{"compound": "Cd3ZnSTe3", "space_group": "Amm2", "method": "BEEF-vdW", "cell volume (16 atoms) [Å³]": 523.3, "volume per atom [Å³]": 32.71}
{"compound": "cubic CaPt3O4", "space_group": "Pm-3n, no. 223", "method": "MACE-MPA-0 (machine-learned potential)", "unit cell volume [Å³]": 199.7, "number of atoms in the cell": 16}
{"compound": "hexagonal Ti2InB2", "space_group": "P-6m2, no. 187", "method": "PBE", "cell volume (5 atoms) [Å³]": 65.25, "volume per atom [Å³]": 13.05}
{"compound": "tetragonal PbTiO2S", "space_group": "P4/mmm, no. 123", "method": "PBEsol", "volume of the conventional unit cell [Å³]": 75.77, "number of formula units Z": 1, "volume per atom [Å³]": 15.15}